Simulation summary

formula & space group & method & electron effective mass [m₀] \\
\hline
U$_3$LiO$_8$ & Amm2 & r2SCAN+U & 17.00 \\
C$_8$H$_{14}$O$_6$ & P2$_1$ & r2SCAN+rVV10 & 1.40 \\
MnCu$_5$F$_{12}$ & C2/m & r2SCAN+U & 3.10 \\
BiPbF$_7$ & P2$_1$ & r2SCAN & 1.00 \\